zirconium niobium nickel silicide ZrNbNiSi2 [C2/m] | r2SCAN meta-GGA | elastic modulus c11 301 GPa | elastic modulus c12 144 GPa | elastic modulus c13 107 GPa | elastic modulus c22 290 GPa | elastic modulus c23 123 GPa | elastic modulus c33 337 GPa
Fe2Rh4GaAl [P4/mmm] | r2SCAN+SOC | magnetic anisotropy constant K -0.080 MJ/m³ | anisotropy energy E_ani -0.027 meV per magnetic atom | spin magnetization 0.99 T
intermetallic Co3Sn2 [R-3m] | r2SCAN+SOC | spin magnetization 0.68 T
Sb2TeSe2 [R3m] | HSE06+SOC | intrinsic electrical conductivity divided by the relaxation time at room temperature 0.0023 ×10¹⁸ per Ω m s | intrinsic electrical conductivity divided by the relaxation time at 600 K 0.13 ×10¹⁸ per Ω m s | intrinsic electrical conductivity divided by the relaxation time at 900 K 0.78 ×10¹⁸ per Ω m s
Ge7Si [Cm], +6.75% shear strain between [100] and [010] | MACE-MPA-0 (machine-learned potential) | min. optical phonon freq. at Γ (imag. as negative) 66.90 cm⁻¹
MoAs2O7 [P21/c] | r2SCAN meta-GGA | bandgap (r2SCAN, SOC not included) 2.93 eV
cesium potassium lanthanum bromide CsK2LaBr6 [R3] | r2SCAN+rVV10 | effective mass of holes in the a–b plane 15 mₑ | m_h* (∥ c) 19 mₑ
lanthanum platinum oxide LaPtO3 [Pbcm] | r2SCAN meta-GGA | La root mean square displacement (1D RMSD) at 0 K 0.034 Å | Pt root mean square displacement (1D RMSD) at 0 K 0.029 Å | O root mean square displacement (1D RMSD) at 0 K 0.058 Å